When tetragonal CaLaP (calcium lanthanum phosphide) (I4/mmm) is calculated with r2SCAN+rVV10, the volume of the conventional unit cell (12 atoms) is 313.9 Å³.